First-principles data

compound & functional & average vibrational frequency of the copper atoms [cm^-1] & average vibrational frequency of the chlorine atoms [cm^-1] \\
\hline
SC16 ClCu & r²SCAN & 99 & 189 \\